First-principles data

crystal, symmetry, case, theory, remark, result, measured
K₂PdH₅, I4/mmm, -, r2SCAN+rVV10, -, volumetric mass density 2.51 g/cc; energy above the convex hull of competing phases 19 meV atom⁻¹; E_coh per atom 2.54 eV atom⁻¹, -
PaNSe, P4/nmm, -, r2SCAN+rVV10, -, average volume per atom 17.5 Å³ per atom, -
rutile OsO₂, -, -, DFT (PBEsol), -, elastic tensor component C33 691.2 GPa; elastic tensor component C44 103.3 GPa; ν_VRH 0.363, -
SrTeI, P4/nmm, -, r2SCAN meta-GGA, -, volumetric mass density 5.30 g/cc; energy above the convex hull of competing phases 60 meV atom⁻¹; E_coh per atom 3.37 eV atom⁻¹; DOS at EF 0.16 per eV per atom, -
LiBaScO₃, Cmcm, temperature: 300, "Boltzmann equation in PET-MAD, on a structure that the potential relaxed and DFT didn't", -, "directionally averaged lattice contribution to the thermal conductivity at room temperature (MLFF + BTE) 6.67 W/(m·K); BTE-calculated κ_latt in the direction of easiest heat flow at room temperature (ML interatomic potential) 9.71 W/(m·K); lattice thermal conductivity along the least conductive direction at room temperature (BTE, machine-learned potential) 4.12 W/(m·K); ratio of κL along the most conductive direction to that along the least conductive at room temperature (Boltzmann transport, ML interatomic potential) 2.36; average lattice thermal conductivity without isotope scattering at room temperature from the Boltzmann transport equation with a machine-learned interatomic potential 6.73 W/(m·K); average phonon linewidth-to-frequency ratio at room temperature from the Boltzmann transport equation with a machine-learned interatomic potential 2.5 %", -
tetragonal HfH₂, -, -, RPBE, -, average DOS within approximately ±0.2 eV of the Fermi level 0.192 states/eV per atom; average Fermi velocity 4.584 10⁵ m/s, -
BiPtS, P2₁3, -, anisotropic Eliashberg theory in PBEsol, -, critical temperature within the anisotropic Migdal–Eliashberg formalism 1.8 K, -
RhSi, Pnma, -, r2SCAN+rVV10, -, ΔHf -0.85 eV atom⁻¹, RhSi (P213): formation enthalpy -122.17 kJ/mol
In5GaSbAs5, P3m1, -, MACE-MPA-0 (machine-learned potential), -, VRH shear modulus G 21.04 GPa; VRH-averaged elastic modulus E 55.44 GPa; elastic tensor component C11 85.47 GPa; elastic tensor component C12 36.39 GPa; elastic tensor component C13 30.25 GPa; elastic tensor component C33 91.63 GPa, -
ordered Cd₀.₇₅Zn₀.₂₅, R-3m, -, r2SCAN meta-GGA, -, ΔHf 0.08 eV atom⁻¹, -
AgIn₃, P-6m2, -, DFT (PBEsol), -, volumetric mass density 8.270 g/cc; avg. NN distance rNN 3.020 Å; lattice parameter a 3.218 Å; lattice parameter c 10.12 Å; average distance from the In site to its 12 nearest neighbors 3.212 Å, -
monoclinic double perovskite Lu₂NiMnO₆, -, -, PBE+U, -, volumetric mass density 8.49 g/cc, -
CuNi₂O₄, P2/m, -, r2SCAN meta-GGA, -, volumetric mass density 5.77 g/cc; E_coh per atom 4.46 eV atom⁻¹, -
RbNa(IO3)2, R3, -, r2SCAN meta-GGA, -, ΔHf -0.96 eV atom⁻¹, -
rutile HfO₂, -, -, DFT (PBEsol), doubtful, elastic tensor component C33 491.3 GPa, -
La₂RhAu, Amm2, -, r2SCAN meta-GGA, -, volumetric mass density 9.32 g/cc; E_coh per atom 5.02 eV atom⁻¹; DOS at EF 0.60 per eV per atom, -
Cs₂SiN₂, C2/m, -, r2SCAN+rVV10, -, volumetric mass density 4.71 g/cc; energy above the convex hull of competing phases -26 meV atom⁻¹; E_coh per atom 3.90 eV atom⁻¹, -
HfSeS, P3m1, "sheet, 1 layer", PET-OMAD-S+D3(BJ) (machine-learned potential), -, cleaving energy 0.64 J m⁻², -
HgCd₃S₂Se₂, P3m1, +2% biaxial strain in the (0001) plane, DFT (PBEsol), -, strain energy Es 5.419 meV atom⁻¹; average of the two in-plane principal stresses (tension taken as positive) 1.726 GPa, -
DyOBr, P4/nmm, -, "r2SCAN, of the electrons alone, at long wavelengths", -, birefringence δ 0.152; refractive index (RI) 1.981, -
OsGa₃, P4₂/mnm, -, r2SCAN meta-GGA, -, volumetric mass density 9.30 g/cc; energy above the convex hull of competing phases -143 meV atom⁻¹; E_coh per atom 4.45 eV atom⁻¹, -
CrVO4-type GaPO₄, Cmcm, -, r2SCAN+D4, -, volumetric mass density 4.48 g/cc; energy above the convex hull of competing phases 13 meV atom⁻¹, "GaPO4 (trigonal (quartz form), P3121): density 3.54 g/cm³ (X-ray density)"
quartz (SiO₂), P3₁21, "+3% biaxial strain in the (0001) plane, other dimensions held", PBE+D3, -, strain energy Es 6.874 meV atom⁻¹; average of the two in-plane principal stresses (tension taken as positive) 2.788 GPa, -
Sr₂HfGeO₆, Fm-3m, on the lattice of Sr2HfSnO6, DFT (PBE), doubtful, orientationally averaged effective hole mass (harmonic average) 1.273 mₑ, -